Compound  Space group  Method  Result
CoV3O8  Iba2  r²SCAN+U  electric field gradient Vzz at Co 8.89 ×10²¹ V/m²; electric field gradient asymmetry η at the cobalt nucleus 0.52; absolute value of the nuclear quadrupole coupling constant of cobalt 90.2 MHz; maximum cobalt nuclear quadrupole resonance (NQR) frequency 18.8 MHz
C14H13PS  P21  r²SCAN+rVV10  electric field gradient Vzz at P -1.35 ×10²¹ V/m²; electric field gradient asymmetry η at the phosphorus nucleus 0.46; electric field gradient Vzz at S 19.0 ×10²¹ V/m²; electric field gradient asymmetry η at the sulfur nucleus 0.06; absolute value of the nuclear quadrupole coupling constant of sulfur 31.9 MHz; maximum sulfur nuclear quadrupole resonance (NQR) frequency 16.0 MHz
vacancy-ordered double perovskite cesium hexachlorostannate  Fm-3m  r²SCAN+rVV10  electric field gradient Vzz at Cs 0.00 ×10²¹ V/m²; electric field gradient Vzz at Sn 0.00 ×10²¹ V/m²; electric field gradient Vzz at Cl 16.3 ×10²¹ V/m²; electric field gradient asymmetry η at the chlorine nucleus 0.00; absolute value of the nuclear quadrupole coupling constant of chlorine 32.3 MHz; maximum chlorine nuclear quadrupole resonance (NQR) frequency 16.1 MHz
Bi(SO4)F  Pnma  r²SCAN  electric field gradient Vzz at Bi -15.3 ×10²¹ V/m²; electric field gradient asymmetry η at the bismuth nucleus 0.08; absolute value of the nuclear quadrupole coupling constant of bismuth 156 MHz; maximum bismuth nuclear quadrupole resonance (NQR) frequency 26.0 MHz; electric field gradient Vzz at S -1.76 ×10²¹ V/m²; electric field gradient asymmetry η at the sulfur nucleus 0.80
CaAg4Sn12  Im-3  r²SCAN  electric field gradient Vzz at Ca 0.00 ×10²¹ V/m²; electric field gradient Vzz at Ag 3.37 ×10²¹ V/m²; electric field gradient asymmetry η at the silver nucleus 0.00; electric field gradient Vzz at Sn -5.93 ×10²¹ V/m²; electric field gradient asymmetry η at the tin nucleus 0.69
TlGa3I8  C2/m  r²SCAN+rVV10  electric field gradient Vzz at Tl -9.38 ×10²¹ V/m²; electric field gradient asymmetry η at the thallium nucleus 0.57
TaCoPd  C2/m  r²SCAN  electric field gradient Vzz at Ta 7.34 ×10²¹ V/m²; electric field gradient asymmetry η at the tantalum nucleus 0.29; absolute value of the nuclear quadrupole coupling constant of tantalum 563 MHz; maximum tantalum nuclear quadrupole resonance (NQR) frequency 120 MHz; electric field gradient Vzz at Co -0.57 ×10²¹ V/m²; electric field gradient asymmetry η at the cobalt nucleus 0.22
Sr3SbAs2  P-62m  r²SCAN+rVV10  electric field gradient Vzz at Sb 43.9 ×10²¹ V/m²; electric field gradient asymmetry η at the antimony nucleus 0.00; absolute value of the nuclear quadrupole coupling constant of antimony 576 MHz; maximum antimony nuclear quadrupole resonance (NQR) frequency 173 MHz; electric field gradient Vzz at As 34.1 ×10²¹ V/m²; electric field gradient asymmetry η at the arsenic nucleus 0.00
CdRhF5  C2/c  r²SCAN  electric field gradient Vzz at Cd -6.74 ×10²¹ V/m²; electric field gradient asymmetry η at the cadmium nucleus 0.23; electric field gradient Vzz at Rh -8.86 ×10²¹ V/m²; electric field gradient asymmetry η at the rhodium nucleus 0.79
MgGa6Al  P4/mmm  r²SCAN  electric field gradient Vzz at Mg 0.49 ×10²¹ V/m²; electric field gradient asymmetry η at the magnesium nucleus 0.00; absolute value of the nuclear quadrupole coupling constant of magnesium 2.35 MHz; maximum magnesium nuclear quadrupole resonance (NQR) frequency 0.705 MHz; electric field gradient Vzz at Al -0.81 ×10²¹ V/m²; electric field gradient asymmetry η at the aluminum nucleus 0.00
sodium hexafluoronickelate(III)  P2_1/c  r²SCAN+U  electric field gradient Vzz at Ni 16.6 ×10²¹ V/m²; electric field gradient asymmetry η at the nickel nucleus 0.09; absolute value of the nuclear quadrupole coupling constant of nickel 65.2 MHz; maximum nickel nuclear quadrupole resonance (NQR) frequency 32.6 MHz
AcSbO2Se  Cmcm  r²SCAN  electric field gradient Vzz at O 5.85 ×10²¹ V/m²; electric field gradient asymmetry η at the oxygen nucleus 0.79; absolute value of the nuclear quadrupole coupling constant of oxygen 3.62 MHz; maximum oxygen nuclear quadrupole resonance (NQR) frequency 0.992 MHz; electric field gradient Vzz at Se -1.79 ×10²¹ V/m²; electric field gradient asymmetry η at the selenium nucleus 0.22
Sr2AgGa4Ge3  P-4m2  r²SCAN  electric field gradient Vzz at Sr -1.28 ×10²¹ V/m²; electric field gradient asymmetry η at the strontium nucleus 0.85; absolute value of the nuclear quadrupole coupling constant of strontium 9.43 MHz; maximum strontium nuclear quadrupole resonance (NQR) frequency 1.48 MHz; electric field gradient Vzz at Ag -6.55 ×10²¹ V/m²; electric field gradient asymmetry η at the silver nucleus 0.00
CaFeP2O7  P2_1/c  r²SCAN+U  electric field gradient Vzz at Ca 0.92 ×10²¹ V/m²; electric field gradient asymmetry η at the calcium nucleus 0.83; absolute value of the nuclear quadrupole coupling constant of calcium 0.911 MHz; maximum calcium nuclear quadrupole resonance (NQR) frequency 0.181 MHz; electric field gradient Vzz at Fe 14.8 ×10²¹ V/m²; electric field gradient asymmetry η at the iron nucleus 0.38
Sr2RuPtIn4  Amm2  r²SCAN  electric field gradient Vzz at Ru -5.26 ×10²¹ V/m²; absolute value of the nuclear quadrupole coupling constant of ruthenium 58.5 MHz; maximum ruthenium nuclear quadrupole resonance (NQR) frequency 16.8 MHz
Sc3ZrIn  C2/m  r²SCAN  electric field gradient Vzz at Zr -7.78 ×10²¹ V/m²; electric field gradient asymmetry η at the zirconium nucleus 0.27; absolute value of the nuclear quadrupole coupling constant of zirconium 33.1 MHz; maximum zirconium nuclear quadrupole resonance (NQR) frequency 9.79 MHz; electric field gradient Vzz at In 9.96 ×10²¹ V/m²; electric field gradient asymmetry η at the indium nucleus 0.48